Calculated properties

With DFT (r2SCAN), we obtain for Ta2Zn3Al (P6_3/mmc) a Drude plasma frequency of 3.52 eV, an rms band velocity at the Fermi level of 4.27 ×10⁵ m/s, a figure of merit ρ0λ of 17.8 ×10⁻¹⁶ Ω m², a minimum plasma frequency of 2.91 eV, a ħω_p (max) of 4.49 eV and a best-axis ρλ of 11.9 ×10⁻¹⁶ Ω m². Measurements on Sr4OBr6 (P63mc) find a density of 4.47 g/cm³ (hexagonal, X-ray density). With r2SCAN+rVV10, we obtain for Sr4OBr6 (P63mc) an E_hull of 0.0 meV/atom, an energy of cohesion of 4.37 eV/atom and a volumetric mass density of 4.46 g/cc. With HSE06 with spin–orbit coupling, we obtain for the junction between InAlP (25% In) and InGaP (31.25% In), coherently strained to (110)-oriented Al0.9375Ga0.0625As a conduction band lineup (In0.3125Ga0.6875P measured from In0.25Al0.75P) of 0.134 eV, a valence band lineup (In0.25Al0.75P measured from In0.3125Ga0.6875P) of -0.396 eV, a calculated energy gap of In0.25Al0.75P of 2.14 eV and a calculated energy gap of In0.3125Ga0.6875P of 1.87 eV. With r2SCAN with spin–orbit coupling, we obtain for mobile holes (h⁺) in KMo3Se3 (P6_3/m) (remark: The undoped crystal's own electrons and holes change the coefficient by 10 μV/K or more up to 10²⁰ per cm³ at 300 K, up to 10²⁰ at 600 K and up to 10²⁰ at 900 K, and the second set's often at heavier doping and lower temperature too. Those values, of which some even have their sign reversed, hang on the overlap, and on giving electrons and holes the same relaxation time. r2SCAN can close a real gap. HSE06 gives these bands no gap) a max. power factor/τ (T = 600 K) of 0.71 ×10¹⁰ W/(m K² s) and a max. power factor/τ (T = 900 K) of 0.032 ×10¹⁰ W/(m K² s). With HSE06 with spin–orbit coupling, we obtain for CaLaCuSe2S (Cmcm) an intrinsic carrier density at 900 K of 1e+15 per cm³. Calculations on C20H18N4O15P2V4 (P-1) with hybrid DFT (HSE06) yield a calculated minimum vertical gap between the valence and conduction bands of 2.77 eV. Calculations on MgSc2Se4 (I-42m) with DFT (LDA) yield a C13 of 22.58 GPa, a C33 of 33.96 GPa, a C44 of 11.42 GPa and a VRH Poisson's ratio of 0.368. Calculations on the (01-12) surface of Ba2ZnTeO6 (R-3m) (Ba-terminated, with O beneath) with DFT (r2SCAN) yield a surface energy of 0.83 J m-2.